Calculations on La4SiTeSe2 (space group P2/m) with HSE06 hybrid DFT yield a calculated energy band gap of 0.00 eV. Calculations on the lanthanum nickel indium oxide La2NiInO6 (space group P21/c) with HSE06 hybrid DFT yield a calculated energy band gap of 1.79 eV.